Calculated properties

## Nb3Ge2Sn [P3m1]
GGA-PBEsol results
conventional cell volume (Z = 2): 253.0 Å³